rhombohedral Ca-Au-Zn-In compound CaAu4ZnIn2 (space group R-3m, #166)
functional: r2SCAN
width of hyperbolic range: 0.00 eV
mean interband ε2 from 800 to 2500 nm: 39

hexagonal zirconium indium tin carbide Zr4InSnC2 (space group P-6m2, #187)
functional: r2SCAN
plasma energy: 3.9 eV
root mean square Fermi speed: 0.58 ×10⁶ m/s
coupling weighted logarithmic mean phonon energy: 20 meV
coupling weighted root mean square phonon energy: 30 meV
lambda times mean square phonon energy: 260 meV²
phonon energy below which half of lambda lies: 20 meV

orthorhombic scandium bismuth telluride Sc4Bi3Te (space group Cmmm, #65)
functional: MS1
energy of formation: -0.88 eV/atom

hexagonal titanium gallium phosphide Ti6GaP2 (space group P-62m, #189)
functional: r2SCAN
interband ε2 (0.5 eV): 43
interband ε2 (0.75 eV): 38
interband ε2 (1 eV): 37
interband ε2 (1.25 eV): 41
interband ε2 (1.5 eV): 35
interband ε2 (2 eV): 22

ZnMnCr4Se8 (space group F-43m)
functional: r2SCAN
rms displacement along one axis at 0 K (Zn): 0.047 Å
rms displacement along one axis at 0 K (Mn): 0.047 Å
rms displacement along one axis at 0 K (Cr): 0.042 Å
rms displacement along one axis at 0 K (Se): 0.040 Å

monoclinic Ta2MoGe2Si4 (space group C2, #5), neutral missing silicon atom (VSi) (next to 2 Ge, 3 Mo, 3 Si and 2 Ta), cell size N_atoms = 27
functional: r2SCAN
mean outward shift of the defect site's first shell of neighbours: -0.026 Å
largest shift of a host atom: 0.186 Å

rhombohedral Pb4GeS2Se3 (space group R-3m, #166), biaxially strained by -1.5% in the (11-20) plane
functional: PBEsol
volume: 25.4 Å³/atom

tetragonal Sc-Cu-Zn compound ScCu2Zn2 (space group I4/mmm, #139)
functional: r2SCAN
plasma frequency: 6.75 eV
rms Fermi velocity: 7.47 ×10⁵ m/s
resistivity times mean free path: 8.45 ×10⁻¹⁶ Ω m²
lowest plasma frequency: 6.15 eV
highest plasma frequency: 7.03 eV
resistivity times mean free path along best axis: 7.74 ×10⁻¹⁶ Ω m²

nowackiite (Zn3Cu6As4S12), Pr-for-Cu substitution, 9b site (0.05, 0.17, 0.68), under growth conditions most favorable to the defect
functional: r2SCAN with HSE06 band edges
remark: further charges may be stable
formation energy with Fermi level at valence band top (charge +2): 1.96 eV
formation energy with Fermi level at valence band top (charge +1): 2.29 eV
formation energy with Fermi level at valence band top (charge 0): 2.58 eV

cubic GeTe(110)/PbTi3O7(100) heterojunction
functional: r2SCAN+rVV10 with HSE06 band edges
valence offset (film less substrate): 2.23 eV
conduction offset (film less substrate): -0.77 eV

zinc-blende ZnS, silicon replacing sulfur (SiS)
functional: HSE06
zero phonon line (hole capture at charge -1): 1.82 eV
relaxation energy (hole capture at charge -1): 0.47 eV
mean phonon energy (hole capture at charge -1): 24 meV
lower bound on the Huang Rhys factor (hole capture at charge -1): 19.3
classical barrier to nonradiative capture (hole capture at charge -1): 0.98 eV
emission peak if radiative (hole capture at charge -1): 1.35 eV

monoclinic calcium oxide CaO2 (space group C2/c, #15), valence-band holes
functional: r2SCAN with spin–orbit coupling
Seebeck coefficient at 600 K (doping 1e+18 per cm³): 826 μV/K
Seebeck coefficient at 600 K (doping 1e+19 per cm³): 628 μV/K
Seebeck coefficient at 600 K (doping 1e+20 per cm³): 430 μV/K
Seebeck coefficient at 600 K (doping 1e+21 per cm³): 235 μV/K